Calculated properties

formula, symmetry, theory, result
Li₂S₄SnSr, "I4̄2m, tetragonal", r²SCAN, Fröhlich α (electrons) 1.91; electron polaron stabilization energy 69 meV; m*_pol (electron) 1.0 m₀; Fröhlich polaron coupling constant for holes 2.23; hole-polaron binding energy E_b 81 meV; m* (hole polaron) 1.4 m₀
BaO₁₁Ti₅, "P2₁/c, monoclinic", r²SCAN, Fröhlich α (electrons) 3.84; electron polaron stabilization energy 332 meV; Fröhlich polaron coupling constant for holes 3.64; hole-polaron binding energy E_b 313 meV; average LO phonon energy 82 meV
Cr₂GaNaO₈, "C2/m, monoclinic", r²SCAN, Fröhlich α (electrons) 4.03; electron polaron stabilization energy 246 meV; m*_pol (electron) 6.9 m₀; average LO phonon energy 58 meV
O₆SrWZr, "P3̄1c, trigonal", r²SCAN, Fröhlich α (electrons) 4.59; electron polaron stabilization energy 332 meV; m*_pol (electron) 7.6 m₀; Fröhlich polaron coupling constant for holes 5.14; hole-polaron binding energy E_b 376 meV; m* (hole polaron) 13 m₀
BaSc2F8, C2/m, r²SCAN, Fröhlich α (electrons) 12.7; average LO phonon energy 58 meV
Al₂Ca₃O₁₂Si₃, "Ia3̄d, cubic", r²SCAN, Fröhlich α (electrons) 2.18; electron polaron stabilization energy 190 meV; m*_pol (electron) 0.95 m₀; Fröhlich polaron coupling constant for holes 6.62; average LO phonon energy 85 meV
CaO₈V₂Zr, "I4̄m2, tetragonal", r²SCAN, Fröhlich α (electrons) 2.36; electron polaron stabilization energy 168 meV; m*_pol (electron) 1.6 m₀; Fröhlich polaron coupling constant for holes 5.03; hole-polaron binding energy E_b 374 meV; m* (hole polaron) 19 m₀
Y2MgPdO6, P21/c, r²SCAN, Fröhlich α (electrons) 3.59; electron polaron stabilization energy 224 meV; m*_pol (electron) 7.2 m₀; average LO phonon energy 60 meV
B₂O₉S₂, "C2, monoclinic", r2SCAN+rVV10 and r2SCAN, Fröhlich α (electrons) 1.58; electron polaron stabilization energy 197 meV; m*_pol (electron) 0.88 m₀; Fröhlich polaron coupling constant for holes 3.83; average LO phonon energy 122 meV
ordered Mg₀.₅Cd₀.₅Te, "P3m1, trigonal", r2SCAN+rVV10 and r2SCAN, Fröhlich α (electrons) 0.442; electron polaron stabilization energy 11 meV; m*_pol (electron) 0.15 m₀; Fröhlich polaron coupling constant for holes 0.998; hole-polaron binding energy E_b 26 meV; m* (hole polaron) 1.1 m₀
alpha-LaS₂, "P2₁/c, monoclinic", r²SCAN, Fröhlich α (electrons) 1.12; electron polaron stabilization energy 35 meV; m*_pol (electron) 0.54 m₀; Fröhlich polaron coupling constant for holes 1.49; hole-polaron binding energy E_b 48 meV; m* (hole polaron) 0.87 m₀
AgGaSe₄Sn, "I4̄, tetragonal", r2SCAN+rVV10 and r2SCAN, Fröhlich α (electrons) 0.353; electron polaron stabilization energy 8.5 meV; m*_pol (electron) 0.18 m₀; hole-polaron binding energy E_b 21 meV
Li₄O₇P₂, "P1̄, triclinic", r²SCAN, Fröhlich α (electrons) 2.43; electron polaron stabilization energy 209 meV; m*_pol (electron) 0.99 m₀; Fröhlich polaron coupling constant for holes 9.84; average LO phonon energy 83 meV
BaY2O4, Fd-3m, r²SCAN, Fröhlich α (electrons) 2.11; electron polaron stabilization energy 137 meV; m*_pol (electron) 0.72 m₀; Fröhlich polaron coupling constant for holes 3.77; hole-polaron binding energy E_b 252 meV; m* (hole polaron) 3.6 m₀
CdO₃Zn₂, "Cc, monoclinic", r²SCAN, Fröhlich α (electrons) 0.456; electron polaron stabilization energy 29 meV; m*_pol (electron) 0.14 m₀; Fröhlich polaron coupling constant for holes 1.57; hole-polaron binding energy E_b 99 meV; m* (hole polaron) 2.2 m₀
alunite (Al₃H₆KO₁₄S₂), -, r²SCAN, Fröhlich α (electrons) 2.12; electron polaron stabilization energy 177 meV; m*_pol (electron) 0.76 m₀; Fröhlich polaron coupling constant for holes 4.79; hole-polaron binding energy E_b 421 meV; average LO phonon energy 81 meV
Sb16Se21S3, P-1, r2SCAN+rVV10 and r2SCAN, Fröhlich α (electrons) 1.11; electron polaron stabilization energy 20 meV; m*_pol (electron) 0.49 m₀; Fröhlich polaron coupling constant for holes 1.57; hole-polaron binding energy E_b 29 meV; m* (hole polaron) 1.4 m₀
P₅Y, "P2₁/m, monoclinic", r²SCAN, Fröhlich α (electrons) 0.213; electron polaron stabilization energy 5.9 meV; m*_pol (electron) 0.51 m₀; Fröhlich polaron coupling constant for holes 0.245; hole-polaron binding energy E_b 6.7 meV; m* (hole polaron) 0.72 m₀
Al₂SSe₂, "Imm2, orthorhombic", r2SCAN+rVV10 and r2SCAN, Fröhlich α (electrons) 0.756; electron polaron stabilization energy 33 meV; m*_pol (electron) 0.44 m₀; Fröhlich polaron coupling constant for holes 1.45; hole-polaron binding energy E_b 66 meV; m* (hole polaron) 1.8 m₀
ordered Hg₀.₂₅Zn₀.₇₅Te, "Pmn2₁, orthorhombic", r2SCAN+rVV10 and r2SCAN, Fröhlich α (electrons) 0.278; electron polaron stabilization energy 5.1 meV; m*_pol (electron) 0.094 m₀; Fröhlich polaron coupling constant for holes 0.604; hole-polaron binding energy E_b 11 meV; average LO phonon energy 18 meV
O₉Sr₄Ta₂, "P6₃/m, hexagonal", r²SCAN, Fröhlich α (electrons) 4.51; electron polaron stabilization energy 218 meV; average LO phonon energy 46 meV
LaO₆SbTi, "P312, trigonal", r²SCAN, Fröhlich α (electrons) 3.16; electron polaron stabilization energy 212 meV; m*_pol (electron) 2.3 m₀; average LO phonon energy 65 meV
BrCdS₂Sb, "C2/m, monoclinic", r²SCAN, Fröhlich α (electrons) 1.98; electron polaron stabilization energy 45 meV; m*_pol (electron) 0.68 m₀; Fröhlich polaron coupling constant for holes 3.38; hole-polaron binding energy E_b 78 meV
Ba₃MgNb₂O₉, "P3̄m1, trigonal", r²SCAN, Fröhlich α (electrons) 2.69; electron polaron stabilization energy 196 meV; m*_pol (electron) 1.6 m₀; Fröhlich polaron coupling constant for holes 3.83; hole-polaron binding energy E_b 285 meV; m* (hole polaron) 4.9 m₀